Computed values

HSE06 predicts that orthorhombic Rb2CuAuO4 (No. 38) has a mean bond length at the Au site for 4-fold coordination of 1.986 Å. r²SCAN predicts that triclinic AgSnF6 (No. 2) has a second-order elastic constant C24 of -9.8 GPa, a second-order elastic constant C25 of 8.0 GPa, a second-order elastic constant C26 of -1.8 GPa, a second-order elastic constant C34 of 8.6 GPa, a second-order elastic constant C35 of -5.7 GPa and a second-order elastic constant C36 of -2.1 GPa. r2SCAN+rVV10 predicts that triclinic C10H8AgCuN5O8 (No. 2) has an effective density of states in the valence band at 300 K of 4.6e+20 cm⁻³, a VB1–VB2 splitting in the spin channel of the VBM of 0.26 eV and an energy distance to the opposite-spin VBM of 0.21 eV. PBEsol predicts that tetragonal Co3Ge2 (No. 123) has a ΔHf of -0.07 eV atom⁻¹. r2SCAN+U gives K4UTa3O12 (Im-3m) a DOS effective mass md* of the conduction band of 2.8 m₀, a Nc at 300 K of 1.2e+20 cm⁻³, an energy offset of the next same-spin conduction band of 0.00 eV, a density of states effective mass of holes of 20 m₀, an effective density of states in the valence band at 300 K of 2.2e+21 cm⁻³ and a VB1–VB2 splitting in the spin channel of the VBM of 0.89 eV. r²SCAN gives MoSi2-type Ti2Zn (No. 139) a largest phonon frequency in the Brillouin zone of 292 cm-1, an average phonon wavenumber of 187 cm-1, a Debye temperature θD from the average phonon frequency of 358 K, a largest phonon band gap of 0 cm-1, a phonon zero-point energy EZP of 34.7 meV per atom and a heat capacity per unit mass at constant volume and 298 K of 0.431 J g⁻¹ K⁻¹. HSE06 gives monoclinic V5Te4 (No. 12) a me* (lightest direction) of 0.39 m₀, an electron effective mass along the heaviest direction of 1.4 m₀, a DOS effective mass md* of the conduction band of 0.68 m₀, a Nc at 300 K of 1.4e+19 cm⁻³, a mh* of 0.24 m₀ and a smallest principal hole effective mass of 0.15 m₀. PBE gives Ti2InC MAX phase a shear modulus of a randomly oriented polycrystal of 97.4 GPa, an effective isotropic Young modulus Y of 233 GPa, an effective isotropic Poisson ratio of 0.196, an elastic constant C11 of 284 GPa, an elastic constant C12 of 66.1 GPa and an elastic constant C13 of 52.8 GPa. PET-OMat-S (machine-learned potential) gives InGa4AsP4 (R3m) a lowest q = 0 optical phonon frequency ν_opt (minus sign if imaginary) of 44.64 cm-1, an average lattice thermal conductivity at 300 K of 25.36 W/m-K, an in-plane (⊥ c) lattice thermal conductivity at 300 K of 29.60 W/m-K and a lattice thermal conductivity (κxx + κyy + κzz)/3 at 300 K with one isotope per element of 26.04 W/m-K. r²SCAN predicts that orthorhombic Ho3Cu4Sn4 (No. 71) has a perceptual lightness L* of 75, an a* coordinate in CIELAB color space of -1, a b* of -2 and a CIE 1976 a,b chroma of 2. PET-OMat-S (machine-learned potential) gives orthorhombic Fe3Ni2Pd3 (No. 65) a V/N of 13.0 Å3/atom. HSE06 predicts that a vacancy on the Al sublattice in monoclinic aluminum niobate (remark: further charges may be stable) has a (1+/2+) double donor level above the valence band of 1.09 eV, a (1+/2+) double donor level below the conduction band of 4.03 eV, a (1-/1+) transition level above the valence band of 1.91 eV, a (1-/1+) transition level below the conduction band of 3.20 eV, a (3-/1-) transition level above the valence band of 2.18 eV and a (3-/1-) transition level below the conduction band of 2.94 eV. r²SCAN gives orthorhombic CaGa2Se2S2 (No. 66) (at 300 K) a median heat-carrier speed in the least thermally conductive direction of 1.9 km/s and a median relaxation time of heat-carrying phonons along the lowest-κ direction of 4.9 ps. r2SCAN with HSE06 band edges predicts that N on Si's site in MgSi2B12 (Pnma) (site 4c at 0.08 0.25 0.87) has a (0/1+) donor level above the valence band of 1.39 eV, a (0/1+) donor level below the conduction band of 1.25 eV, a (1-/0) acceptor level above the valence band of 1.90 eV and a (1-/0) acceptor level below the conduction band of 0.74 eV. rVV10 gives Ga7AlS8 (P3m1) (+0.5% uniaxial strain along [11-20]) a lowest q = 0 optical phonon frequency ν_opt (minus sign if imaginary) of 15.30 cm-1. r²SCAN gives the (130) face of orthorhombic lanthanum aluminate (No. 74) a surface energy σ of 1.59 J/m². r²SCAN gives trigonal Y6NiSi2S14 (No. 143) (at 300 K) a third-order anharmonic force in classically sampled thermal configurations as a percent of the harmonic force of 16, a percent of heat-carrying phonon scattering due to four-phonon processes of 6 and a percentage of κ_lat carried by phonon coherences of 14. r2SCAN with hybrid band edges gives Al0.9Sc0.1O1.5 on top of 4H-SiC (remark: a learned potential made the glass; this method failed a lab check: barrier for electrons) an electron barrier height of 1.11 eV. r2SCAN+rVV10 predicts that C3H11ClNOP (P-1) has a second-order elastic constant C11 of 32.7 GPa, a second-order elastic constant C12 of 11.9 GPa, a second-order elastic constant C13 of 14.5 GPa, a second-order elastic constant C22 of 27.0 GPa, a second-order elastic constant C23 of 9.3 GPa and a second-order elastic constant C33 of 20.2 GPa. r2SCAN+U predicts that Ti4O7 (P1) has a square root of the a-axis mean-square displacement of Ti at 298 K of 0.065 Å, a root-mean-square displacement of titanium atoms along b at 298 K of 0.067 Å, a Ti c-axis RMS displacement at 298 K of 0.066 Å, a square root of the a-axis mean-square displacement of O at 298 K of 0.075 Å, a root-mean-square displacement of oxygen atoms along b at 298 K of 0.075 Å and an O c-axis RMS displacement at 298 K of 0.076 Å. In the lab, Mg0.5Zn0.5O (alloy) shows a band gap of 4.5 eV (film). PBEsol predicts that orthorhombic MgZnO2 (No. 33) has a calculated electronic band gap of 2.06 eV. r²SCAN gives tetragonal YPd5Al (No. 123) a width of the photon-energy range with hyperbolic dispersion of 0.00 eV and an average interband contribution to Im(ε) in the 800–2500 nm range of 20. r2SCAN+U gives monoclinic Li3Mn2Cl8 (No. 12) a Mn 3d partial density of states at the Fermi level per eV per Mn atom of 0.92 and a Cl 3p partial density of states at the Fermi level per eV per Cl atom of 0.44. r²SCAN predicts that Sc2MgTi (P4/mmm) (remark: metallic, and in good metals electrons carry most of the heat) has a ratio of bulk to shear moduli (K/G) of 1.55, a vl of 5.99 km/s, a vt of 3.52 km/s, an average sound speed v_avg of 3.90 km/s, a Debye characteristic temperature of 412 K and a minimum lattice contribution to the thermal conductivity of 0.91 W/m-K.